{"compound": "PbTa2", "space_group": "I4/mmm", "method": "SOGGA", "K0 [GPa]": 165}
{"compound": "BaFeS5Sm2", "space_group": "I4/mcm", "method": "DFT (r2SCAN)", "K0 [GPa]": 69}